r²SCAN+rVV10 run on PaTlBr6 (C2/m) finished: dNN(Pa–Br) = 2.69 Å, dNN(Tl–Br) = 3.26 Å